When tetragonal LaCoSi₃ [I4mm] is calculated with r²SCAN, the conventional cell volume is 167.4 Å³ and the number of atoms in the cell is 10.

When Zr3CAs [Cmcm] is calculated with r²SCAN, the conventional cell volume is 345.8 Å³ and the number of atoms in the cell is 20.

When tetragonal ScZrTi₂P₂ [I4mm] is calculated with PET-MAD-S 1.6 (machine-learned potential), the conventional cell volume (Z = 2) is 197.2 Å³ and the volume per atom is 16.43 Å³.

When Ta3TiV2N6 [P-6] is calculated with r2SCAN+SOC, the conventional cell volume (12 atoms) is 125.2 Å³.